First-principles data

PET-OMat-S (machine-learned potential) predicts that PtCo4Pd [P2/m] has a cell volume (Z = 1) of 76.04 Å³ and a volume per atom of 12.67 Å³.
HSE06 gives Cd2SnSSe2 [P3m1] a cell volume (6 atoms) of 182.5 Å³.
LDA gives Mg5ZnO6 [P-6m2] a cell volume of 130.7 Å³, a number of atoms in the cell of 12 and a volume per atom of 10.89 Å³.
PBEsol predicts that Ti4Co2Al3Ga3 [I4/mmm] has a cell volume of 337.3 Å³, a number of formula units Z of 2 and a volume per atom of 14.05 Å³.
PBEsol gives BaMoO4 [P21/m] a cell volume of 202.8 Å³ and a number of formula units Z of 2.
MACE-MPA-0 (machine-learned potential) predicts that ZnSnSb2 [Cm] has a cell volume (Z = 2) of 257.8 Å³.
PET-MAD-S 1.6 (machine-learned potential) predicts that Ag2Ga2SeTe3 [Fmm2] has a cell volume of 814.2 Å³ and a number of formula units Z of 4.
PW91 predicts that TaVC2 [P4/mmm] has a cell volume (4 atoms) of 41.19 Å³ and a volume per atom of 10.30 Å³.
WC gives Ga2S2Te [I41md] a cell volume of 508.9 Å³ and a number of atoms in the cell of 20.
PET-OMat-S (machine-learned potential) predicts that Ru2Pd3Si10 [I4/mmm] has a cell volume of 474.3 Å³ and a number of atoms in the cell of 30.
rev-vdW-DF2 gives K2PtC2 [P-3m1] a cell volume (5 atoms) of 117.7 Å³.
r2SCAN+D4 predicts that HfS2 [P63/mmc] has a cell volume of 136.1 Å³ and a number of formula units Z of 2.
PBE predicts that NbW [Pm-3m] has a cell volume of 33.96 Å³ and a number of atoms in the cell of 2.
r²SCAN predicts that PuOs2Si2 [I4/mmm] has a cell volume (10 atoms) of 169.8 Å³.
r²SCAN gives SrYAu2Zn2 [P-3m1] a cell volume of 137.4 Å³, a number of formula units Z of 1 and a volume per atom of 22.90 Å³.
r2SCAN+U predicts that LiMo4O6(PO4)4 [P-1] has a cell volume (Z = 2) of 820.3 Å³ and a volume per atom of 13.23 Å³.
r²SCAN gives ferroelectric LiTaO3 [R3c] a cell volume (hexagonal axes) of 315.3 Å³, a number of formula units Z of 6 and a volume per atom of 10.51 Å³.
r²SCAN predicts that Ba10YBi9O30 [P-1] has a cell volume of 821.5 Å³ and a number of atoms in the cell of 50.
EAM (force field) predicts that L12 Au3Ni [Pm-3m] has a cell volume (4 atoms) of 62.37 Å³.
PBEsol predicts that Ag3As [Pm-3m] has a cell volume (Z = 1) of 117.6 Å³.
HSEsol predicts that TiNbCo2Cu [Pmc21] has a cell volume of 130.2 Å³ and a number of atoms in the cell of 10.
PBEsol predicts that Ti2WAl3 [P2/m] has a cell volume of 92.35 Å³ and a number of formula units Z of 1.
PBEsol gives Fe6Pt4NiPd [I4/mmm] a cell volume (24 atoms) of 311.8 Å³.
r2SCAN+rVV10 gives ferroelectric orthorhombic ZrO2 a cell volume of 136.0 Å³ and a number of atoms in the cell of 12.